First-principles data

B3 BeTe(110)/tetragonal CuInSe₂(110) junction
functional: r2SCAN+rVV10
work of interfacial separation: 1.14 J/m2
shortest nearest-neighbor distance across the interface: 2.21 angstrom
interfacial dipole: -0.0124 eV

CrFe₂Ti (space group No. 123)
functional: MACE-MPA-0 (machine-learned potential)
lowest q = 0 optical phonon frequency ν_opt (minus sign if imaginary): 147.5 cm^-1

AlMgZn₂ (space group No. 123)
functional: r2SCAN meta-GGA
density of states at the Fermi energy: 0.29 per eV per atom

2D heterostructure GeSe/InSe
functional: r2SCAN+rVV10
interlayer binding energy per unit area: 16.00 meV/Å^2
d_interlayer: 3.336 angstrom
interfacial dipole: 0.017 eV

Ge₄NbRu₅ (space group No. 123)
functional: PET-OMat-S (machine-learned potential)
lowest q = 0 optical phonon frequency ν_opt (minus sign if imaginary): 38.77 cm^-1

MgHg2S3 (space group Cmc21), S vacancy, site 8b at 0.16 0.33 0.88
functional: DD-RSH-CAM
(2+/0) defect level above the top of the valence band: 1.48 eV
(2+/0) defect level below the bottom of the conduction band: 0.72 eV

Rh₂Sr₂Zn₃ (space group No. 12)
functional: r2SCAN meta-GGA
density of states at the Fermi energy: 0.44 per eV per atom

PdPtTe₃ (space group No. 148)
functional: r2SCAN+rVV10
optical dielectric constant (real part, 633 nm): -1.6
imaginary part of the dielectric function at 633 nm: 18